Within LDA, AuBe5-type ZrNi5 (F-43m) is found to have a cell volume of 280.4 Å³ and a number of formula units Z of 4.

Within r2SCAN, In4Ga2As3Sb3 (#156) is found to have a volume of the conventional unit cell of 358.8 Å³ and a number of formula units Z of 1.

Within PBEsol, ordered Hg0.25Zn0.75S (#115) is found to have a cell volume (8 atoms) of 165.2 Å³.

Within OFR2, MgLu2Ag (#225) is found to have a volume of the unit cell (Z = 4) of 369.5 Å³.